Calculated properties

Compound & Symmetry & Functional & Root mean square Fermi speed [×10⁶ m/s] & Coupling weighted logarithmic mean phonon energy [meV] & Coupling weighted root mean square phonon energy [meV] & Lambda times mean square phonon energy [meV²] & Phonon energy below which half of lambda lies [meV] & Highest phonon energy [meV] \\
\hline
CaSb2 & P21/m & PBEsol + SOC & 0.90 & 8.9 & 11 & 56 & 9.4 & 24 \\